Computed values

Q: What does PET-OMAD-S+D3(BJ) (machine-learned potential) give for AsOF (P21)?
A: The volume of the conventional unit cell is 92.26 Å³ and the number of formula units Z is 2.

Q: What does DFT-r2SCAN give for MgZn2SeTe2 (Imm2)?
A: The cell volume V is 336.0 Å³, the number of atoms in the cell is 12 and the volume per atom is 28.00 Å³.

Q: What does DFT-r2SCAN give for PtGe3O8 (C2/c)?
A: The cell volume V is 457.9 Å³ and the number of atoms in the cell is 48.

Task: estimate the PET-OMat-S (machine-learned potential) result for Al3BP4 (Amm2).
Answer: volume of the conventional unit cell 295.5 Å³, number of formula units Z 2 and volume per atom 18.47 Å³

Task: estimate the SCAN result for simple cubic Bi.
Answer: unit cell volume (1 atom) 33.78 Å³

Task: estimate the r2SCAN+rVV10 result for La10Sb3Te3 (P-62m).
Answer: conventional cell volume 516.5 Å³, number of formula units Z 1 and volume per atom 32.28 Å³

Q: What does rev-vdW-DF2 give for W3NbS5Se3 (P3m1)?
A: The unit-cell volume is 230.8 Å³ and the number of atoms in the cell is 12.

Q: What does DFT (LDA) give for Fe2Co2Pt (I4mm)?
A: The volume of the conventional unit cell is 114.3 Å³ and the number of formula units Z is 2.

Q: What does DFT-PBEsol give for Ag2CdGeS3Te (Pc)?
A: The unit-cell volume is 383.9 Å³ and the number of atoms in the cell is 16.

Q: What does DFT-r2SCAN give for Ti3Cu2C2 (R-3m)?
A: The volume of the conventional unit cell (hexagonal axes) is 255.4 Å³ and the number of atoms in the cell is 21.

Q: What does DFT-r2SCAN give for RbHf2(PO4)3 (R-3c)?
A: The unit cell volume (hexagonal axes) is 1585 Å³, the number of formula units Z is 6 and the volume per atom is 14.68 Å³.

Q: What does DFT-r2SCAN give for Sc2HfTe4 (Cmmm)?
A: The volume of the conventional unit cell (14 atoms) is 393.6 Å³.

Q: What does DFT-HSE06 give for BiCrF6 (R-3)?
A: The unit-cell volume (hexagonal axes) is 396.1 Å³, the number of atoms in the cell is 24 and the volume per atom is 16.50 Å³.

Task: estimate the DFT-r2SCAN result for Pd7InSi2 (I4/mmm).
Answer: conventional cell volume (20 atoms) 310.8 Å³

Q: What does PET-OMat-S (machine-learned potential) give for BaPtGe (P213)?
A: The cell volume (Z = 4) is 323.6 Å³.

Q: What does DFT-r2SCAN give for Ta2WC2Si (I4mm)?
A: The unit-cell volume (Z = 2) is 161.1 Å³.

Task: estimate the PET-MAD-S 1.6 (machine-learned potential) result for LaSc4Al2N7 (I4mm).
Answer: unit cell volume (28 atoms) 327.9 Å³ and volume per atom 11.71 Å³

Q: What does DFT (LDA) give for ordered Rb2S0.5Se0.5 (P4/mmm)?
A: The cell volume is 224.4 Å³ and the number of atoms in the cell is 6.

Task: estimate the r2SCAN+rVV10 result for Rb2Pb2O3 (I213).
Answer: volume of the unit cell 648.8 Å³ and number of atoms in the cell 28

Task: estimate the DFT-PBE result for ordered In0.5Al0.5Sb (R3m).
Answer: unit cell volume (hexagonal axes, 12 atoms) 398.7 Å³ and volume per atom 33.22 Å³

Task: estimate the r2SCAN+rVV10 result for CAsOF7 (P1).
Answer: unit-cell volume 125.5 Å³, number of formula units Z 1 and volume per atom 12.55 Å³

Q: What does PET-OMAD-S (machine-learned potential) give for LaSc6AlN8 (C2/m)?
A: The cell volume V is 375.8 Å³ and the number of atoms in the cell is 32.

Q: What does TM give for CaMgOS (P63mc)?
A: The unit-cell volume is 143.8 Å³, the number of atoms in the cell is 8 and the volume per atom is 17.98 Å³.

Task: estimate the DFT-PBEsol result for RuPt2Al3 (P2/m).
Answer: cell volume 82.65 Å³, number of formula units Z 1 and volume per atom 13.77 Å³